DFT results

According to HSE06 + spin-orbit coupling, Bi<sub>2</sub>Sn<sub>4</sub>Se<sub>7</sub> (C2/m, no. 12) has a undoped Seebeck coefficient (best conducting, 300 K) of -81 μV/K, a undoped Seebeck coefficient (best conducting, 600 K) of -59 μV/K, a undoped Seebeck coefficient (best conducting, 900 K) of -43 μV/K, a undoped Seebeck coefficient (second, 300 K) of -61 μV/K, a undoped Seebeck coefficient (second, 600 K) of -84 μV/K and a undoped Seebeck coefficient (second, 900 K) of -91 μV/K.
According to HSE06 + spin-orbit coupling, CdZn<sub>4</sub>Te<sub>4</sub>Se (Imm2, no. 44) has a undoped Seebeck coefficient (900 K) of -636 μV/K.
At the HSE06 + spin-orbit coupling level, HgCdTe<sub>2</sub> (R3m, no. 160) shows a undoped Seebeck coefficient (a, 300 K) of -436 μV/K, a undoped Seebeck coefficient (a, 600 K) of -216 μV/K, a undoped Seebeck coefficient (a, 900 K) of -149 μV/K, a undoped Seebeck coefficient (c, 300 K) of -441 μV/K, a undoped Seebeck coefficient (c, 600 K) of -210 μV/K and a undoped Seebeck coefficient (c, 900 K) of -140 μV/K.
At the r2SCAN + spin-orbit coupling level, CdGaSbSe (R3m, no. 160) (remark: The undoped crystal's own electrons and holes change the coefficient by 10 μV/K or more up to 10¹⁸ per cm³ at 600 K and up to 10¹⁸ at 900 K, and the second set's often at heavier doping and lower temperature too. Those values hang on the gap, and on giving electrons and holes the same relaxation time. r2SCAN usually makes a gap too narrow. HSE06 gives these bands a gap of 0.74 eV) shows a undoped Seebeck coefficient (a, 300 K) of -139 μV/K, a undoped Seebeck coefficient (a, 600 K) of -100 μV/K, a undoped Seebeck coefficient (a, 900 K) of -71 μV/K, a undoped Seebeck coefficient (c, 300 K) of -788 μV/K, a undoped Seebeck coefficient (c, 600 K) of -452 μV/K and a undoped Seebeck coefficient (c, 900 K) of -342 μV/K.
According to r2SCAN + spin-orbit coupling, Ba2ZnTeO6 (Fm-3m) has a undoped Seebeck coefficient (900 K) of -695 μV/K.
According to r2SCAN + spin-orbit coupling, CaAu<sub>2</sub>SnSe<sub>4</sub> (I222, no. 23) has a undoped Seebeck coefficient (900 K) of 9 μV/K.
According to r2SCAN + spin-orbit coupling, Na2AuSb (Cmcm) (remark: The undoped crystal's own electrons and holes change the coefficient by 10 μV/K or more up to 10¹⁹ per cm³ at 600 K and up to 10¹⁹ at 900 K, and the second set's often at heavier doping and lower temperature too. Those values, of which some even have their sign reversed, hang on the gap, and on giving electrons and holes the same relaxation time. r2SCAN usually makes a gap too narrow. HSE06 gives these bands a gap of 0.53 eV) has a undoped Seebeck coefficient (300 K) of -1 μV/K, a undoped Seebeck coefficient (600 K) of -33 μV/K and a undoped Seebeck coefficient (900 K) of -54 μV/K.
According to r2SCAN + spin-orbit coupling, Ca2GeSe3 (Immm) has a undoped Seebeck coefficient (a, 900 K) of -317 μV/K, a undoped Seebeck coefficient (b, 900 K) of -399 μV/K and a undoped Seebeck coefficient (c, 900 K) of 620 μV/K.